First-principles data

compound	space group	system	functional	remark	result
Mg2InN	R-3m, No. 166	-	DFT-r2SCAN	-	free-carrier plasma frequency 5.10 eV; square root of the mean-square Fermi velocity 8.91 ×10⁵ m/s; electrical resistivity times electron MFP 19.5 ×10⁻¹⁶ Ω m²; minimum plasma frequency 1.99 eV; maximum plasma energy ħω_p 6.08 eV; ρλ along the most favorable axis 14.3 ×10⁻¹⁶ Ω m²
CrHfNSe2	R-3m, No. 166	-	r2SCAN+rVV10	the magnetic order is undecided	largest site-resolved magnetic moment 2.93 μ_B; μ_0M_s 0.40 T; energy of the lowest non-ferromagnetic order relative to the ferromagnetic state 0.0 meV per magnetic atom
ZrSe2S	P21/m	-	HSE06+SOC	-	intrinsic S at 600 K -803 μV/K; intrinsic S at 900 K -568 μV/K
K2BaMo2O8	R-3m, No. 166	uniaxial [1-100] strain of +1%	DFT-HSE06	-	computed VBM–CBM gap 6.0 eV
Ti2PtCu	P4/mmm, No. 123	-	DFT-r2SCAN	-	Ti 3d partial density of states at the Fermi level per eV per Ti atom 1.12; Pt 5d partial density of states at the Fermi level per eV per Pt atom 0.35; Cu 3d partial density of states at the Fermi level per eV per Cu atom 0.20
C4H8CoO7	P-1, No. 2	-	r2SCAN+U+rVV10	-	Bader volume averaged over Co sites 9.4 Å3; Bader volume averaged over H sites 2.8 Å3; Bader volume averaged over C sites 7.7 Å3; Bader volume averaged over O sites 15.7 Å3
LiPd6Bi	P4/mmm, No. 123	-	DFT-r2SCAN	-	Fermi-level density of states g(E_F) in the presence of SOC 0.65 per eV per atom
LiCaPt2Si2	P-3m1, No. 164	-	DFT-r2SCAN	-	maximum ρλ over the transport axes 28.5 ×10⁻¹⁶ Ω m²
K3Cr11S18	C2/m, No. 12	at 300 kelvin	DFT-r2SCAN	-	intragrain lattice thermal conductivity along a for a grain size of 100 nm 1.8 W m-1 K-1; grain-interior phonon thermal conductivity parallel to b at 100 nm grain size 7.2 W m-1 K-1; c-axis κ_ph within one 100 nm crystallite 1.5 W m-1 K-1
InGaZnO4 (indium gallium zinc oxide)	P2/m, No. 10	complex formed by a vacant gallium site and a substitutional aluminum impurity at the zinc site, ordered alloy phase	DFT-r2SCAN	Al_Zn–v_Ga can rearrange into a lower defect	metastable (0/-1) level relative to the valence band maximum 0.28 eV
NaNp2F9	Pnma, No. 62	-	DFT-r2SCAN	-	nearest-neighbour Np–F distance 2.25 Å; nearest-neighbour Na–F distance 2.39 Å
Ca2Pt3InGa4	P-4m2	-	DFT-r2SCAN	-	computed VBM–CBM gap 0.0 eV